{"formula": "Sc3Cu2Au", "sg": "P4/mmm", "xc": "DFT (r2SCAN)", "stiffness coefficient c11 [GPa]": 146, "stiffness coefficient c12 [GPa]": 77.4, "stiffness coefficient c13 [GPa]": 81.5, "stiffness coefficient c33 [GPa]": 145, "stiffness coefficient c44 [GPa]": 54.0, "stiffness coefficient c66 [GPa]": 54.2}
{"formula": "EuPdSb", "sg": "Pnma", "xc": "DFT (r2SCAN)", "stiffness coefficient c11 [GPa]": 104, "stiffness coefficient c12 [GPa]": 41.9, "stiffness coefficient c13 [GPa]": 50.6, "stiffness coefficient c22 [GPa]": 140, "stiffness coefficient c23 [GPa]": 68.9, "stiffness coefficient c33 [GPa]": 125}
{"formula": "WCoNi4", "sg": "C2/m", "xc": "DFT (r2SCAN)", "stiffness coefficient c44 [GPa]": 83.7, "stiffness coefficient c55 [GPa]": 87.9, "stiffness coefficient c66 [GPa]": 126, "stiffness coefficient c15 [GPa]": 39.4, "stiffness coefficient c25 [GPa]": -45.9, "stiffness coefficient c35 [GPa]": -9.6}
{"formula": "Mg5In2Sn", "sg": "Immm", "xc": "DFT (r2SCAN)", "stiffness coefficient c11 [GPa]": 81.1, "stiffness coefficient c12 [GPa]": 32.2, "stiffness coefficient c13 [GPa]": 31.0, "stiffness coefficient c22 [GPa]": 75.4, "stiffness coefficient c23 [GPa]": 32.2, "stiffness coefficient c33 [GPa]": 81.3}
{"formula": "SrCaCu", "sg": "C2/m", "xc": "DFT (r2SCAN)", "stiffness coefficient c11 [GPa]": 26.7, "stiffness coefficient c12 [GPa]": 17.9, "stiffness coefficient c13 [GPa]": 13.0, "stiffness coefficient c22 [GPa]": 36.4, "stiffness coefficient c23 [GPa]": 16.0, "stiffness coefficient c33 [GPa]": 41.5}
{"formula": "La8IrAl2", "sg": "C2/m", "xc": "DFT (r2SCAN)", "stiffness coefficient c46 [GPa]": 4.1}
{"formula": "monoclinic GeAs", "sg": "C2/m", "xc": "r2SCAN+rVV10", "stiffness coefficient c11 [GPa]": 43.6, "stiffness coefficient c12 [GPa]": 32.3, "stiffness coefficient c13 [GPa]": 15.9, "stiffness coefficient c22 [GPa]": 137, "stiffness coefficient c23 [GPa]": 13.0, "stiffness coefficient c33 [GPa]": 102}
{"formula": "PrTa3O9", "sg": "P21/m", "xc": "DFT (r2SCAN)", "stiffness coefficient c44 [GPa]": 66.3, "stiffness coefficient c55 [GPa]": 114, "stiffness coefficient c66 [GPa]": 89.2, "stiffness coefficient c15 [GPa]": -0.6, "stiffness coefficient c25 [GPa]": 13.1, "stiffness coefficient c35 [GPa]": 0.0}
{"formula": "SRO214", "sg": "I41/acd", "xc": "DFT (r2SCAN)", "stiffness coefficient c11 [GPa]": 222, "stiffness coefficient c12 [GPa]": 107, "stiffness coefficient c13 [GPa]": 109, "stiffness coefficient c33 [GPa]": 212, "stiffness coefficient c44 [GPa]": 56.2, "stiffness coefficient c66 [GPa]": 115}
{"formula": "NbVW4Mo2", "sg": "P-4m2", "xc": "DFT (r2SCAN)", "stiffness coefficient c11 [GPa]": 430, "stiffness coefficient c12 [GPa]": 225, "stiffness coefficient c13 [GPa]": 170, "stiffness coefficient c33 [GPa]": 482, "stiffness coefficient c44 [GPa]": 102, "stiffness coefficient c66 [GPa]": 156}
{"formula": "Rb2AgSbS4", "sg": "P21/c", "xc": "r2SCAN+rVV10", "stiffness coefficient c11 [GPa]": 37.0, "stiffness coefficient c12 [GPa]": 17.1, "stiffness coefficient c13 [GPa]": 15.3, "stiffness coefficient c22 [GPa]": 45.7, "stiffness coefficient c23 [GPa]": 20.6, "stiffness coefficient c33 [GPa]": 41.2}
{"formula": "CaLaPd5As2", "sg": "P4/mmm", "xc": "DFT (r2SCAN)", "stiffness coefficient c11 [GPa]": 152, "stiffness coefficient c12 [GPa]": 64.2, "stiffness coefficient c13 [GPa]": 97.0, "stiffness coefficient c33 [GPa]": 142, "stiffness coefficient c44 [GPa]": 43.3, "stiffness coefficient c66 [GPa]": 29.7}
{"formula": "Nb3Ir", "sg": "Pm-3n", "xc": "DFT (r2SCAN)", "stiffness coefficient c11 [GPa]": 449, "stiffness coefficient c12 [GPa]": 126, "stiffness coefficient c44 [GPa]": 85.7}
{"formula": "Y2Pt4ZnSi3", "sg": "P-4m2", "xc": "DFT (r2SCAN)", "stiffness coefficient c11 [GPa]": 226, "stiffness coefficient c12 [GPa]": 95.9, "stiffness coefficient c13 [GPa]": 145, "stiffness coefficient c33 [GPa]": 227, "stiffness coefficient c44 [GPa]": 59.2, "stiffness coefficient c66 [GPa]": 7.5}
{"formula": "Mn3O4F2", "sg": "P21/c", "xc": "r2SCAN+U", "stiffness coefficient c44 [GPa]": 89.9, "stiffness coefficient c55 [GPa]": 78.0, "stiffness coefficient c66 [GPa]": 109, "stiffness coefficient c15 [GPa]": 33.9, "stiffness coefficient c25 [GPa]": -8.3, "stiffness coefficient c35 [GPa]": 49.4}
{"formula": "BaPt2Ga5", "sg": "Immm", "xc": "DFT (r2SCAN)", "stiffness coefficient c11 [GPa]": 134, "stiffness coefficient c12 [GPa]": 62.6, "stiffness coefficient c13 [GPa]": 33.5, "stiffness coefficient c22 [GPa]": 138, "stiffness coefficient c23 [GPa]": 40.7, "stiffness coefficient c33 [GPa]": 112}
{"formula": "Mg8Zn2Al", "sg": "Immm", "xc": "DFT (r2SCAN)", "stiffness coefficient c44 [GPa]": 31.6, "stiffness coefficient c55 [GPa]": 17.8, "stiffness coefficient c66 [GPa]": 36.8}
{"formula": "CaAu2GaAl", "sg": "P4/nmm", "xc": "DFT (r2SCAN)", "stiffness coefficient c11 [GPa]": 122, "stiffness coefficient c12 [GPa]": 51.2, "stiffness coefficient c13 [GPa]": 76.2, "stiffness coefficient c33 [GPa]": 124, "stiffness coefficient c44 [GPa]": 25.1, "stiffness coefficient c66 [GPa]": 19.8}
{"formula": "AgBiO2", "sg": "P21/m", "xc": "r2SCAN+rVV10", "stiffness coefficient c11 [GPa]": 97.4, "stiffness coefficient c12 [GPa]": 41.8, "stiffness coefficient c13 [GPa]": 29.2, "stiffness coefficient c22 [GPa]": 109, "stiffness coefficient c23 [GPa]": 38.9, "stiffness coefficient c33 [GPa]": 70.6}
{"formula": "aragonite-type praseodymium orthoborate", "xc": "DFT (r2SCAN)", "stiffness coefficient c11 [GPa]": 144, "stiffness coefficient c12 [GPa]": 63.0, "stiffness coefficient c13 [GPa]": 96.2, "stiffness coefficient c22 [GPa]": 273, "stiffness coefficient c23 [GPa]": 97.8, "stiffness coefficient c33 [GPa]": 191}
{"formula": "Ag2B2Se3S", "sg": "C2", "xc": "DFT (r2SCAN)", "stiffness coefficient c11 [GPa]": 93.9, "stiffness coefficient c12 [GPa]": 60.2, "stiffness coefficient c13 [GPa]": 62.6, "stiffness coefficient c22 [GPa]": 132, "stiffness coefficient c23 [GPa]": 74.2, "stiffness coefficient c33 [GPa]": 132}
{"formula": "Bi6TiO8(PO4)2", "sg": "C2", "xc": "DFT (r2SCAN)", "stiffness coefficient c46 [GPa]": -0.4}
{"formula": "Rb2Sc4O7", "sg": "P-31m", "xc": "DFT (r2SCAN)", "stiffness coefficient c11 [GPa]": 197, "stiffness coefficient c12 [GPa]": 90.4, "stiffness coefficient c13 [GPa]": 55.6, "stiffness coefficient c33 [GPa]": 182, "stiffness coefficient c44 [GPa]": 46.0, "stiffness coefficient c15 [GPa]": 12.9}
{"formula": "CaNiP2O7", "sg": "P-1", "xc": "r2SCAN+U", "stiffness coefficient c11 [GPa]": 169, "stiffness coefficient c12 [GPa]": 61.3, "stiffness coefficient c13 [GPa]": 63.4, "stiffness coefficient c22 [GPa]": 207, "stiffness coefficient c23 [GPa]": 52.2, "stiffness coefficient c33 [GPa]": 103}